compound & space group & method & remark & lead of the best antiparallel order over parallel spins by the RPA [meV per magnetic atom] \\
\hline
Ca6Co3FeO12 & C2 & derived from the RPA on the spins' coupling (on r²SCAN+U's orbitals) & too small to rank the orders & -1.1 \\